Calculated properties

BLYP predicts that KMgBiF6 (#149) (3 GPa) has a conduction-band effective mass of 1.41 m0.

HSE06 predicts that TiNbVW (#216) has a lowest zone-center optical phonon frequency (negative if imaginary) of 144.2 1/cm.